DFT results

formula  space group  functional  remark  B/G  compressional wave velocity [km/s]  transverse speed of sound [km/s]  average speed of sound [km/s]  Θ_D [K]  κ_L,min [W m-1 K-1]
Au4Nb5Si4  I4/m  r2SCAN  metallic, and in good metals electrons carry most of the heat  2.73  5.01  2.49  2.79  327  0.86
BiAs3  R-3m  r2SCAN+rVV10  metallic, and in good metals electrons carry most of the heat  2.39  3.05  1.58  1.77  177  0.39